Computed values

1. CdZn4Se4S in Imm2: AMSET without the carriers' screening of phonons (r²SCAN's bands fitted to HSE06's, with spin-orbit coupling) AMSET electron drift mobility at T = 900 K 76 cm² V⁻¹ s⁻¹, peak n-type thermoelectric power factor S²σ at 900 K from AMSET 4.8 μW/(cm K²), n-type Seebeck coefficient S (10¹⁹ cm⁻³, 900 K, AMSET) -206 μV K⁻¹, peak dimensionless figure of merit for electron carriers at 900 K with an assumed phonon thermal conductivity κph 0.34, electron mobility μe at 900 K along the second-highest-mobility axis (AMSET) 76 cm² V⁻¹ s⁻¹, polar optical phonon scattering rate of electrons in the pure crystal at 900 K 131.6 per ps